First-principles data

* orthorhombic ordered In<sub>0.6</sub>Al<sub>0.4</sub>P<sub>0.6</sub>As<sub>0.4</sub> [Imm2, No. 44]: BLYP unit cell volume (20 atoms) 528.6 Å³
* monoclinic SnPt<sub>3</sub>Se<sub>8</sub> [C2/m, No. 12]: r2SCAN+D3(BJ)-ATM cell volume V (24 atoms) 550.0 Å³, volume per atom 22.92 Å³
* LaCoNiGa5 [Imm2]: BLYP unit cell volume 296.2 Å³, number of atoms in the cell 16
* tetragonal ordered Ge<sub>0.5</sub>Si<sub>0.5</sub>S<sub>2</sub> [I-4, No. 82]: optB88-vdW (remark: doubtful: it relaxed to a cell whose proportions differ from the given one's by over 8%) unit cell volume (12 atoms) 274.4 Å³, volume per atom 22.86 Å³
* monoclinic BaLa<sub>2</sub>F<sub>8</sub> [C2/m, No. 12]: PBE0 cell volume V 355.7 Å³, number of atoms in the cell 22
* rhombohedral In<sub>2</sub>SeS<sub>2</sub> [R3m, No. 160]: r2SCAN+rVV10 cell volume (hexagonal axes) 376.6 Å³, number of formula units Z 3
* orthorhombic In<sub>2</sub>PAs [Pmn2<sub>1</sub>, No. 31]: GGA-PBE conventional cell volume 222.5 Å³, number of formula units Z 2, volume per atom 27.82 Å³
* rhombohedral CaMgS<sub>2</sub> [R-3m, No. 166]: PET-MAD-S 1.6 (machine-learned potential) unit cell volume (hexagonal axes) 243.2 Å³, number of formula units Z 3, volume per atom 20.26 Å³
* Hf3VC4 [Pm-3m]: HSE03 volume of the unit cell 93.04 Å³, number of atoms in the cell 8
* samarium gallium garnet (Sm<sub>3</sub>Ga<sub>5</sub>O<sub>12</sub>): r²SCAN unit cell volume 1920 Å³, number of atoms in the cell 160, volume per atom 12.00 Å³
* ThTi6N2 [P21212]: r²SCAN unit cell volume 1125 Å³, number of atoms in the cell 72
* SrTiNb2N5 [P21/c]: r²SCAN unit cell volume (Z = 4) 476.3 Å³
* trigonal GeSi<sub>3</sub>C<sub>3</sub>Sn [P3m1, No. 156]: GGA-PBE unit cell volume (Z = 1) 114.3 Å³
* HfSSnTe3 [Pm, monoclinic]: r2SCAN+D3(BJ) unit-cell volume 183.9 Å³, number of formula units Z 1, volume per atom 30.65 Å³
* tetragonal LaAl<sub>2</sub>Sb [P4/mmm, No. 123]: GGA-PBEsol volume of the unit cell (Z = 1) 92.92 Å³, volume per atom 23.23 Å³
* orthorhombic HfPd<sub>5</sub> [Cmmm, No. 65]: GGA-PBEsol cell volume 182.7 Å³, number of formula units Z 2
* Ge6H22N2O6P2 [P21/c]: r2SCAN+D3(BJ) unit cell volume (76 atoms) 938.2 Å³
* hexagonal GdZnSi [P-6m2, No. 187]: r²SCAN cell volume (Z = 1) 60.12 Å³, volume per atom 20.04 Å³
* tetragonal Nb<sub>4</sub>Pd<sub>3</sub>P<sub>8</sub> [P-4m2, No. 115]: SevenNet-0 (machine-learned potential) unit cell volume (15 atoms) 233.5 Å³
* tetragonal Zr<sub>2</sub>Ge [I4/mcm, No. 140]: PET-OMat-S (machine-learned potential) unit cell volume (12 atoms) 241.4 Å³
* orthorhombic WAlSe<sub>2</sub>S<sub>2</sub> [Cmmm, No. 65]: SevenNet-l3i5 (machine-learned potential) volume of the conventional unit cell 252.3 Å³, number of atoms in the cell 12
* rhombohedral bismuth oxide fluoride (BiOF) [R-3m, No. 166]: HSE06+D3 cell volume (hexagonal axes, 18 atoms) 276.1 Å³
* cubic MgAg<sub>2</sub> [Fd-3m, No. 227]: EAM (force field) volume of the conventional unit cell (24 atoms) 469.0 Å³, volume per atom 19.54 Å³
* NaS [Pmm2]: r²SCAN unit cell volume (8 atoms) 216.9 Å³, volume per atom 27.11 Å³